a-AsSe (atomic ratio As:Se = 10:90); r²SCAN+rVV10 (remark: a learned potential made the glass); density 4.22 g/cm³
UFe2Si2 [I4/mmm], (100) surface, 3.9 Å film; SOGGA; surface energy 2.21 J/m2
C7H2Ag2O6 [C2/c]; HSE06; calculated band gap 3.07 eV
Lu4Zr3O12 [P-1]; r²SCAN (remark: without LO-TO splitting); top optical phonon 724 cm-1